{"compound": "tetragonal Ti5VAu2", "space_group": "P-4m2, #115", "method": "r2SCAN", "dNN(Ti–Ti) [Å]": 2.49, "Ti–V nearest-neighbor distance [Å]": 2.54, "Ti–Au nearest-neighbor distance [Å]": 2.81}
{"compound": "tetragonal Cs2RbSr2Cl7", "space_group": "I4/mmm, #139", "method": "r2SCAN+rVV10", "energy separation ΔE to the next valence band [eV]": 0.00}
{"compound": "CsIrHF6", "space_group": "P1", "method": "r2SCAN", "conduction-band density-of-states effective mass [m₀]": 21, "NC (300 K) [cm^-3]": 2.5e+21, "E(next same-spin CB) − E(lowest CB) [eV]": 2.49, "opposite-spin CB edge relative to the overall CB minimum [eV]": 2.14, "DOS effective mass m*_DOS (holes) [m₀]": 19, "effective density of states for holes at T = 300 K [cm^-3]": 2e+21}
{"compound": "orthorhombic Li2CdIrF8", "space_group": "Cmmm, #65", "method": "r2SCAN", "TCW [K]": 0.46}
{"compound": "WNiP2", "space_group": "P63/mmc", "method": "r2SCAN with spin–orbit coupling", "remark": "The undoped crystal's own electrons and holes change the coefficient by 10 μV/K or more up to 10²¹ per cm³ at 300 K, up to 10²¹ at 600 K and up to 10²¹ at 900 K, and the second set's often at heavier doping and lower temperature too. Those values, of which some even have their sign reversed, hang on the overlap, and on giving electrons and holes the same relaxation time. r2SCAN can close a real gap. HSE06 gives these bands no gap", "intrinsic σ/τ along the a axis at 300 K [×10¹⁸ per Ω m s]": 220, "intrinsic σ/τ along the a axis at 600 K [×10¹⁸ per Ω m s]": 220, "intrinsic σ/τ along the a axis at 900 K [×10¹⁸ per Ω m s]": 220, "intrinsic c-axis conductivity per unit relaxation time (σc/τ) at T = 300 K [×10¹⁸ per Ω m s]": 250, "intrinsic c-axis conductivity per unit relaxation time (σc/τ) at T = 600 K [×10¹⁸ per Ω m s]": 250, "intrinsic c-axis conductivity per unit relaxation time (σc/τ) at T = 900 K [×10¹⁸ per Ω m s]": 250}
{"compound": "trigonal La2O3(0001)/MgAl2Se4(0001) stack", "method": "r2SCAN+rVV10 with HSE06 band edges", "hole barrier from La2O3 into MgAl2Se4 [eV]": -0.905, "electron barrier from MgAl2Se4 into La2O3 [eV]": 2.41}
{"compound": "U2RhC2", "space_group": "I4/mmm", "method": "r2SCAN", "remark": "doubtful; without LO-TO splitting", "highest phonon wavenumber at q = 0 (without LO–TO splitting) [cm-1]": 601}
{"compound": "Hf3CrB7", "space_group": "Cmcm", "method": "r2SCAN", "average Hf Bader charge [e]": 1.69, "average Cr Bader charge [e]": 0.84, "average B Bader charge [e]": -0.84}